Computed values

Sb3 Se1 Ti5 [P6_3/mcm]
functional: r²SCAN
μ_0M: 0.025 T
spin polarization at the Fermi level: -10 %

intermetallic RhPd8 [I4/mmm]
functional: r²SCAN
μ_0M: 0.41 T
spin polarization at the Fermi level: -76 %

V6Fe7 [R-3m]
functional: r²SCAN
μ_0M: 0.57 T
spin polarization at the Fermi level: -24 %

sodium cerium actinium sulfide Na2CeAcS4 [P2/m]
functional: r2SCAN+rVV10
μ_0M: 0.057 T